Simulation summary

| formula | symmetry | theory | unit cell volume (12 atoms) [Å³] |
|---|---|---|---|
| Pt$_3$NiO$_8$ | P$\bar{3}$m1, #164 | LDA+U | 124.7 |